{"compound": "TiLaGe3", "space_group": "P6_3/mmc", "method": "DFT-r2SCAN", "elastic constant (C11) [GPa]": 204, "elastic constant (C12) [GPa]": 60.2, "elastic constant (C13) [GPa]": 46.1, "elastic constant (C33) [GPa]": 166, "elastic constant (C44) [GPa]": 62.1}
{"compound": "ZnMg3O4", "space_group": "P-6m2", "method": "BEEF-vdW", "formation energy [eV per atom]": -2.44}
{"compound": "SnMn8", "space_group": "I4/mmm", "method": "PET-OMat-S (machine-learned potential)", "formation energy [eV per atom]": 0.05}
{"compound": "potassium pentaselenide (K2Se5)", "space_group": "C2/m", "method": "r²SCAN+rVV10", "energy above hull [meV/atom]": 0.0, "cohesive energy [eV/atom]": 2.89, "density [g/cm³]": 3.99}
{"compound": "SnSSe (90% Se)", "space_group": "Pnma", "system": "statistically disordered mixed crystal", "method": "r²SCAN+rVV10", "mean nearest neighbour distances (Sn–S) [Å]": 2.65, "mean nearest neighbour distances (Sn–Se) [Å]": 2.77}
{"compound": "chalcopyrite AgGaSe2", "space_group": "I-42d", "system": "Ga on Se's site", "method": "r²SCAN+rVV10 with HSE06 band edges", "remark": "further charges may be stable", "zero phonon line (hole capture at charge 0) [eV]": 0.75, "relaxation energy (hole capture at charge 0) [eV]": 0.21, "mean phonon energy (hole capture at charge 0) [meV]": 17, "lower bound on the Huang Rhys factor (hole capture at charge 0)": 12.6, "classical barrier to nonradiative capture (hole capture at charge 0) [eV]": 0.35, "emission peak if radiative (hole capture at charge 0) [eV]": 0.54}
{"compound": "Ne", "space_group": "P63/mmc", "method": "r²SCAN+D3(BJ)", "calculated band gap [eV]": 13.25, "lab value": "Ne (solid, Fm-3m): band gap 21.6 eV"}
{"compound": "Al-Sr-Si-O glass (cation ratio Al:Sr:Si = 64:27:9)", "method": "r²SCAN+rVV10", "remark": "a learned potential made the glass", "harmonic heat capacity (500 K) [J/(g K)]": 0.771, "harmonic heat capacity (600 K) [J/(g K)]": 0.808}
{"compound": "amorphous AlN", "system": "interstitial Cl, mean over sites", "method": "DFT-HSE06", "remark": "this method failed its lab check in oxides; a learned potential made the glass", "effective correlation energy U (charge 0) [eV]": 0.10}
{"compound": "La2SI2", "space_group": "R-3m", "method": "r²SCAN+rVV10", "states at the Fermi level [per eV per atom]": 0.28}
{"compound": "Ge", "system": "Mo migration by the interstitial mechanism, diamond-cubic, charge 0", "method": "RPA+ on r²SCAN's orbitals", "remark": "At the highest saddle the closed shell isn't the lowest electronic state; If the spin changes on the way, to 2 unpaired electrons, the barrier in r2SCAN in the smaller cell could be as low as 0.80 eV; If the spin changes on the way, to 4 unpaired electrons, the barrier in r2SCAN could be as low as 0.80 eV; If the spin changes on the way, to 4 unpaired electrons, the barrier in HSE06 could be as low as 0.87 eV; r2SCAN's gap at that k-point is only 0.19 eV in one structure, and the RPA is unsure at small gaps", "migration barrier (in all three dimensions) [eV]": 1.30}
{"compound": "Bi3La8Te4Se", "space_group": "R-3m", "method": "r²SCAN+rVV10", "elastic constant (C11) [GPa]": 99.2, "elastic constant (C12) [GPa]": 30.7, "elastic constant (C13) [GPa]": 47.4, "elastic constant (C33) [GPa]": 80.5, "elastic constant (C44) [GPa]": 50.9, "elastic constant (C14) [GPa]": -24.0}